Formula, Space group, Method, Magnetic anisotropy constant [MJ/m³], Magnetic anisotropy energy [meV per magnetic atom]
RbMnBi, P4/nmm, r2SCAN+SOC, 2.64, 1.6